Al on Sn's site in BaAu2SnS4 [C2221] (in the growth that favours it most) was studied in r2SCAN+rVV10 with HSE06 band edges, where its formation energy at the VBM for charge state 0 equals 0.75 eV and its formation energy at the VBM for charge state -1 equals 0.80 eV.
Within r2SCAN, CuPtTeO6 [No. 15] (T/K = 300) is found to have a median group velocity of heat-carrying phonons along the direction of lowest thermal conductivity of 1.4 km s⁻¹ and a median phonon lifetime (heat-carrying modes, minimum-κ direction) of 15 ps.
Within r2SCAN shifted to the HSE06 gap + spin-orbit coupling, Cs4TlBr5 [No. 79] is found to have a long-wavelength refractive index of 1.72, an electronic contribution to the dielectric constant of 2.97, an index of refraction at 589 nm of 1.77, a Δn(λ → ∞) of 0.000, a 589 nm birefringence of 0.003 and a reciprocal dispersive power of 24.
Within r2SCAN, TiRhPdZn [No. 216] is found to have a plasma frequency of 4.53 eV, an rms band velocity at the Fermi level of 3.73 ×10⁵ m/s and a ρ·λ of 9.48 ×10⁻¹⁶ Ω m².
RbTlCuAuI4 [No. 5] (uniaxially strained by +1% along [100]) was studied in HSE06, where its longest Cu bond length in the first coordination shell equals 2.827 angstrom and its average transverse strain equals -0.280 %.
The 119Sn Mössbauer spectrum of SnV2Cl6 [C2/m] was studied in r2SCAN+rVV10, where its δ_IS (Sn, rel. to CaSnO3 or SnO2) equals 4.37 mm/s, its quadrupole splitting (QS) at the Sn site equals -0.49 mm/s, its principal component of the electric field gradient at the tin site equals 5.34 ×10²¹ V/m² and its quadrupole asymmetry parameter for tin equals 0.81.
Sn3Te4 [No. 166] was studied in vdW-DF3-opt2, where its theoretical density equals 6.43 g/cm³, its energy above the lowest-energy combination of other phases equals 26 meV atom⁻¹ and its DOS at the Fermi level equals 0.54 per eV per atom.
Within r2SCAN, ZrNi4Ir [No. 216] is found to have a volume of 12.6 Å³ per atom.
K4NpPu3S8 [No. 166] was studied in r2SCAN+rVV10, where its size of the spin moment per neptunium atom with spin-orbit interaction included equals 3.41 μ_B, its size of the spin moment per plutonium atom with spin-orbit interaction included equals 4.60 μ_B and its total spin moment (SOC included) equals 18.41 μB per formula unit.
Within r2SCAN, Ca4ZnAl3 [No. 25] is found to have a plasma frequency of 3.62 eV, an rms band velocity at the Fermi level of 5.29 ×10⁵ m/s, a ρ·λ of 22.1 ×10⁻¹⁶ Ω m², a min. plasma freq. of 1.64 eV, a max. plasma freq. of 5.37 eV and a resistivity–mean free path product along the best axis of 11.8 ×10⁻¹⁶ Ω m².
CsLaSiO4 [P21/m] was studied in r2SCAN + spin-orbit coupling, where its valence-band spin splitting Δ_v equals 0.00 meV, its valence-band spin-splitting strength α_v equals 0.00 eV Å, its conduction band spin-splitting energy equals 0.00 meV and its linear spin-splitting coefficient of the conduction band equals 0.00 eV Å.
Within r2SCAN with HSE06 band edges, a Mg_i center in MgCd7O8 [No. 156] (defect formation energy minimized over growth conditions) (remark: further charges may be stable) is found to have a formation energy (E_F = E_g/2) of -0.89 eV.